First-principles data

HSE06 predicts that the S–Se complex (S_As–Se_As) in GaAs (remark: the host may rearrange around S_As–Se_As(0)) has a pairing energy (Fermi level at the conduction band minimum, isolated defects minus complex) of 0.06 eV and a pairing energy (neutral pair from neutral constituents, isolated defects minus complex) of 0.06 eV. PET-OMAD-S+D3(BJ) (machine-learned potential) predicts that HfPt₃S₃Se₅ (Pm, monoclinic) (remark: doubtful: it relaxed to a cell whose proportions differ from the given one's by over 8%) has a softest optical mode frequency at q = 0 (negative if unstable) of 33.84 cm⁻¹. r2SCAN+rVV10 gives Cu₃Pt₃Te₈ (R3̄m, rhombohedral) a R at λ = 450 nm of 47 %, a R at λ = 550 nm of 50 %, a R at λ = 633 nm of 49 % and a R at λ = 650 nm of 50 %. M08-HX gives half-Heusler NaMgP (F-43m) a calculated E_g of 4.05 eV. HSE06 gives Pd2P (Fm-3m) a mean atomic volume of 15.2 Å^3/atom. r2SCAN gives AsP₂O₇ (P1, triclinic) an E(VB) − E(VB−1) of 0.90 eV. PBEsol predicts that ordered SrSe₀.₂₅Te₀.₇₅ (Cmmm, orthorhombic) has a softest optical mode frequency at q = 0 (negative if unstable) of 50.59 cm⁻¹. EAM (force field) gives Pd₃PtCu₄ (Im3̄m, cubic) an ω_max(Γ) of the simulation cell of 246.9 cm⁻¹ and an E_mix (ref. PdCu and PtCu, both Pm3̄m) of 35.83 meV/atom. PBEsol predicts that Ca₂Pd₃Sn₂ (R3m, rhombohedral) has a bulk modulus of 78 GPa. EAM (force field) predicts that CoCu4Al7 (Cmm2) (at 16 GPa) has a mean atomic volume of 13.0 Å^3/atom. r2SCAN with HSE06 band edges gives the Os/ZnTe(001) interface (remark: this method failed a lab check: a barrier's change between two contacts on one III–V crystal; this method failed a lab check: a barrier's change between two nitrides or other such compounds on Si or Ge) a Schottky barrier Φ_n of 1.60 eV and a Schottky barrier Φ_p of 0.36 eV. r2SCAN gives M'-TmTaO₄ (600 K) a phonon thermal conductivity (κ_ph) of 3.2 W m-1 K-1, a lattice thermal conductivity κ_l in the absence of isotopic disorder of 3.2 W m-1 K-1, a lattice thermal conductivity at a grain size of 100 nm of 2.7 W m-1 K-1, a lattice contribution to the thermal diffusivity of 1.0 mm²/s, a ρc_v of 3.22 MJ/(m³ K) and an anharmonic phonon linewidth as a percentage of phonon frequency (weighted by heat capacity) of 4.6. r2SCAN+rVV10 gives NaBaP (P-62m) a Na c-axis RMS displacement at 298 K of 0.128 Å, a r.m.s. amplitude of thermal vibration of Na transverse to the c-axis at T = 298 K of 0.137 Å, a Ba c-axis RMS displacement at 298 K of 0.107 Å, a r.m.s. amplitude of thermal vibration of Ba transverse to the c-axis at T = 298 K of 0.108 Å, a P c-axis RMS displacement at 298 K of 0.099 Å and a r.m.s. amplitude of thermal vibration of P transverse to the c-axis at T = 298 K of 0.106 Å. r2SCAN+rVV10 gives ordered Mg₀.₅Zn₀.₅Te (Pna2₁, orthorhombic) a bulk modulus of 45 GPa. r2SCAN predicts that face-centered cubic Co has a magnetization M of 1.84 μB per atom. When it is measured, the saturation moment per atom is 1.7 μB (fcc, bulk phase value). r2SCAN+rVV10 with HSE06 band edges gives interstitial In in chalcopyrite AgInSe2 (I-42d) (remark: further charges may be stable) a trap level E_t − E_v (+/0) of 0.92 eV and a trap depth E_c − E_t (+/0) of 0.01 eV. r2SCAN gives SrZnSi (C2/m, monoclinic) a calculated E_g of 0.00 eV. r2SCAN+DMFT at 833 K with U = 11.7 eV, J = 1.29 eV and a fixed double counting predicts that Ni₆AlSi (P4/mmm, tetragonal) (u: 11.7, j: 1.29, double counting: fixed, bands: r2scan, kelvin: 833) has a DMFT magnetic-ion character of the band-edge states (lesser of the two edge values, 0 if there is no gap or a broad band defines it) of 0.00 %. r2SCAN gives RbIF₆ (R3̄, rhombohedral) an electron effective mass in the ab plane of 3.8 mₑ and an electron effective mass along the c axis of 3.7 mₑ. HSE06 gives BaCoZnP (P4/nmm, tetragonal) a magnitude of the largest Co magnetic moment within atomic spheres of 0.82 Bohr magnetons. r2SCAN predicts that La₃Zn₃Al₂ (Cmcm, orthorhombic) has a La 5d partial density of states at the Fermi level per eV per La atom of 0.95, a La 4f partial density of states at the Fermi level per eV per La atom of 0.099, a Zn 3d partial density of states at the Fermi level per eV per Zn atom of 0.012 and an Al 3p partial density of states at the Fermi level per eV per Al atom of 0.39. r2SCAN gives Hf₆C₅ (C2/m, monoclinic) an average interband ε₂ between 800 and 2500 nm of 16. r2SCAN predicts that TiNbCu₂Si₄ (P4mm, tetragonal) has a formation energy per atom of -0.45 eV atom⁻¹. r2SCAN predicts that Ti₃Co₂Rh (P4/mmm, tetragonal) has a d ln M/d ln V of 1.76 and a modulus of hydrostatic compression of 177 GPa.